Simulation summary

## (1 0 3) La₃Ni₂P₂N₃ surface [I4/mmm], terminated by a half layer of La, with La and Ni beneath
DFT (r2SCAN) results
shift of the outer La atoms toward the vacuum, relative to the slab midplane: -0.26 Å

## C₁₆H₁₂Cl₂O₃ [Cc]
r2SCAN+rVV10 shifted to the HSE06 gap results
refractive index in the long-wavelength limit: 1.79
optical dielectric constant: 3.20
refractive index at 589 nm: 1.84
optical birefringence (λ → ∞): 0.404
birefringence at 589 nm: 0.466
V-number: 22

## C₁₈H₃₈N₄O₇ [C2]
r2SCAN+rVV10 results
avg. Bader vol. (C): 7.5 Å³
avg. Bader vol. (H): 5.6 Å³
avg. Bader vol. (O): 17.1 Å³
avg. Bader vol. (N): 13.1 Å³

## Ag2Ga2Se3S [C2], P on S's site
the study of a defect (r2SCAN, along one configuration coordinate) results
full width at half maximum of the defect emission at 300 K: 0.20 eV

## cristobalite-type BAsO₄, silicon substituting for arsenic (Si_As)
r2SCAN with HSE06 band edges results
remark: further charges may be stable
(-/0) charge transition level above the VBM: 2.40 eV
(-/0) charge transition level below the CBM: 4.47 eV

## melt-quenched amorphous germanium-silicon-selenium (22 at.% Ge, 5 at.% Si and 73 at.% Se)
hybrid DFT (HSE06) results
remark: a learned potential made the glass
calculated bandgap energy with band tails omitted: 2.405 eV

## InAsS₃ [Cmc2₁]
HSEsol results
remark: without LO-TO splitting
ω_max(Γ): 356 cm^-1

## BiGaTeO6 [P-31c]
DFT (r2SCAN) results
modulus of elasticity in shear: 69.8 GPa
elastic modulus (E): 181 GPa
Poisson's coefficient ν: 0.30
density: 7.21 g/cm³
bulk modulus under hydrostatic loading: 147 GPa
universal anisotropic index: 0.69